Simulation summary

Cd1 F1 O2 Sb1 (P21/m), (100) plane strained biaxially by +1% / SevenNet-l3i5+D3(BJ) (machine-learned potential) (remark: without LO-TO splitting) / highest-frequency Γ mode without LO–TO splitting 631 cm⁻¹
In11S16 (P-4m2) / DFT-r2SCAN / PDOS(E_F) of indium 5s orbitals per eV per atom of In 0.14 / PDOS(E_F) of indium 5p orbitals per eV per atom of In 0.058 / PDOS(E_F) of sulfur 3p orbitals per eV per atom of S 0.067
LaYSc2 (Fm-3m) / DFT-r2SCAN / lanthanum 5d occupation number per atom 2.8 / E_F-referenced center of mass of the occupied La 5d partial DOS -1.10 eV / lanthanum 4f occupation number per atom 0.1 / E_F-referenced center of mass of the occupied La 4f partial DOS -0.39 eV / yttrium 4d occupation number per atom 2.2 / E_F-referenced center of mass of the occupied Y 4d partial DOS -0.89 eV
TlNb4O5F (P4/mmm) / DFT-r2SCAN / modulus of rigidity 91 GPa / tensile modulus 231 GPa
Hg3 S1 Sn1 Te3 (Cm) / PET-OMAD-S (machine-learned potential) (remark: without LO-TO splitting) / highest-frequency Γ mode without LO–TO splitting 181 cm⁻¹
Ga1 La4 Se1 Te2 (P2/m) / r2SCAN+rVV10 / wavelength at the reflectance minimum 420 nm / reflectance at the dip 22 %
O1 Sb1 Sc2 (Pmmn) / DFT-r2SCAN / incompressibility 103 GPa
Br2 Cl4 Gd1 Rb3 (C2) / r2SCAN+rVV10 / average Bader volume of Rb 28.6 Å3 / average Bader volume of Gd 16.6 Å3 / average Bader volume of Br 43.9 Å3 / average Bader volume of Cl 36.3 Å3
FrPdF3 (Pm-3m) / DFT-r2SCAN / energy above the hull (EAH) 1 meV/atom / ρ 7.48 g cm⁻³ / heat of formation with spin-orbit effects included -2.089 eV/atom
La2 Mg1 Pd1 (P4/mmm) / DFT-r2SCAN / PDOS(E_F) of lanthanum 5d orbitals per eV per atom of La 1.10 / PDOS(E_F) of lanthanum 4f orbitals per eV per atom of La 0.11 / PDOS(E_F) of palladium 4d orbitals per eV per atom of Pd 0.19
Ge1 Sr3 Te4 (Pmn21) / r2SCAN+rVV10 / slope of E_g versus pressure -36.4 meV/GPa / computed V(dE_g/dV) 1.23 eV / computed derivative of the smallest direct gap with respect to ln V 1.64 eV / K 33.7 GPa
Cs2 Hf1 La2 Se6 (C2/m) / r2SCAN+rVV10 / electron effective mass m* 0.80 mₑ
NaSCN·2H2O (C2/c), n-type carriers / HSE06 + spin-orbit coupling / thermopower at 600 K for a doping level of 1e+18 cm⁻³ -543 uV/K / thermopower at 600 K for a doping level of 1e+19 cm⁻³ -347 uV/K / thermopower at 600 K for a doping level of 1e+20 cm⁻³ -169 uV/K / thermopower at 600 K for a doping level of 1e+21 cm⁻³ -74 uV/K
Na3AlH6 (P21/c), (10-1) surface, ending in H over H / DFT-r2SCAN / energy of filled surface states above the top of the valence band 0.22 eV / lowest empty surface level below the bottom of the conduction band 0.40 eV / mean of the two principal surface stresses (tension positive) 0.2 N/m
Ti2Cu3Si (P63/mmc) / DFT-r2SCAN / spectral reflectance R(λ) at 450 nm 55 % / spectral reflectance R(λ) at 550 nm 53 % / spectral reflectance R(λ) at 633 nm 54 % / spectral reflectance R(λ) at 650 nm 53 %
Al1 Au4 Ge1 (C2/c) / DFT-r2SCAN / germanium 4p occupation number per atom 2.7 / E_F-referenced center of mass of the occupied Ge 4p partial DOS -3.96 eV
indium oxyhydroxide (Pmn21), n-type carriers / HSE06 + spin-orbit coupling / maximum S²σ/τ at 300 K 2.2 ×10¹⁰ W/(m K² s) / maximum S²σ/τ at 600 K 6.1 ×10¹⁰ W/(m K² s) / maximum S²σ/τ at 900 K 11 ×10¹⁰ W/(m K² s)
Y2Ir5InSi2 (P4/mbm) / DFT-r2SCAN / yttrium 4d occupation number per atom 2.1 / E_F-referenced center of mass of the occupied Y 4d partial DOS -3.44 eV / iridium 5d occupation number per atom 8.1 / E_F-referenced center of mass of the occupied Ir 5d partial DOS -3.20 eV / indium 5s occupation number per atom 1.1 / E_F-referenced center of mass of the occupied In 5s partial DOS -6.74 eV
Ba4GeSiS8 (Pmc21) / r2SCAN+rVV10 shifted to the HSE06 gap / index of refraction along a at a wavelength of 589 nm 2.33 / index of refraction along b at a wavelength of 589 nm 2.27 / refractive index n_c at 589 nm 2.33
Ge1 P4 Sr3 (Pnma) / r2SCAN+rVV10 / d_NN(Ge–P) 2.26 angstrom / first-neighbor distance r(P–P) 2.26 angstrom / d_NN(Sr–P) 2.95 angstrom
Ni2AsSe3 (P-3m1) / r2SCAN+rVV10 / real part of the dielectric constant at a wavelength of 633 nm -6.8 / imaginary part of the dielectric function at 633 nm 23
Br4 Cl2 In2 Nb1 (C2/m) / DFT-HSE06 / highest Nb on-site moment magnitude within atom-centered spheres 0.61 μ_B
Mn4 Ta5 V1 (P4/mmm) / DFT-r2SCAN / logarithmic derivative of the magnetic moment with respect to volume 12.3 / K 232 GPa
O4 Te1 Zn1 (Pnc2) / DFT-r2SCAN (remark: signs depend on the cell's orientation) / linear electrooptic coefficient r51 (electronic only) -1.22 pm/V / linear electrooptic coefficient r42 (electronic only) -1.19 pm/V / linear electrooptic coefficient r13 (electronic only) -1.30 pm/V / linear electrooptic coefficient r23 (electronic only) -1.20 pm/V / linear electrooptic coefficient r33 (electronic only) 0.05 pm/V
Al2 Ga3 Mg1 (Cmmm) / DFT-r2SCAN / wavelength at the reflectance minimum 740 nm / reflectance at the dip 82 %
B (Pnnm) / DFT-r2SCAN / boron 2p occupation number per atom 2.3 / centre of gravity of the occupied B 2p states with respect to the top of the valence band -5.43 eV
Ca5 Mg1 Zn2 (Fmmm), neutral Zn_i, 32-atom simulation cell / DFT-r2SCAN / maximum displacement of a host atom from its unrelaxed position 0.634 angstrom
As1 Cu3 S2 Se2 (Fmm2) / r2SCAN + spin-orbit coupling (remark: The undoped crystal's own electrons and holes change the coefficient by 10 μV/K or more up to 10²¹ per cm³ at 300 K, up to 10²¹ at 600 K and up to 10²¹ at 900 K, and the second set's often at heavier doping and lower temperature too. Those values hang on the overlap, and on giving electrons and holes the same relaxation time. r2SCAN can close a real gap) / Seebeck coefficient along c at zero doping and T = 300 K 48 uV/K / Seebeck coefficient along c at zero doping and T = 600 K 82 uV/K / Seebeck coefficient along c at zero doping and T = 900 K 102 uV/K
Ti/CdS(000-1) metal-semiconductor junction / DFT-r2SCAN / specific interfacial energy -2.77 J/m^2
Zr2TcAl (Fm-3m), (110) surface / DFT-r2SCAN / electron work function 4.2 eV
SrAg2SnS4 (I222), electrons / HSE06 + spin-orbit coupling / thermopower at 600 K for a doping level of 1e+18 cm⁻³ -432 uV/K / thermopower at 600 K for a doping level of 1e+19 cm⁻³ -240 uV/K / thermopower at 600 K for a doping level of 1e+20 cm⁻³ -85 uV/K
Ga1 Lu1 O3 (P63cm), temperature: 300 K / DFT-r2SCAN / cutoff frequency for 50% of the phonon heat transport in 100 nm grains 81 cm⁻¹ / cutoff frequency for 90% of the phonon heat transport in 100 nm grains 179 cm⁻¹